Calculated properties

crystal & space group & theory & result \\
\hline
Mo2CoPtSi2 & R-3m & LDA & unit cell volume (hexagonal axes, Z = 3) 278.7 Å³ \\
Zr2TaC2Sb2 & R-3m & r2SCAN & unit cell volume (hexagonal axes) 395.2 Å³; number of atoms in the cell 21 \\
WSSe & Pmma, No. 51 & r2SCAN+D3(BJ) & unit cell volume (Z = 4) 231.1 Å³ \\
Co4PtNi3 & C2/m, No. 12 & EAM (force field) & unit cell volume 181.7 Å³; number of formula units Z 2 \\